DFT results

Crystal	Space group	System	Theory	Remark	Result
Cu₄CoCaO₆	Pmm2, orthorhombic	-	hybrid DFT (HSE06)	doubtful	largest spin moment on one atom 2.663 μB
Fe₇CaO₁₂	Im-3, cubic	keeping the CaZn₇O₁₂ lattice	hybrid DFT (HSE06)	-	largest spin moment on one atom 4.140 μB
Ag2MnSiSe4	I-4	-	PBEsol+SOC	-	largest spin moment on one atom 4.177 μB; largest orbital moment on one atom, in size 0.011 μB
RuSrTeO₆	P312, trigonal	-2.4% [0001] uniaxial strain, lateral dimensions fixed	DFT (LDA)	-	largest spin moment on one atom 1.397 μB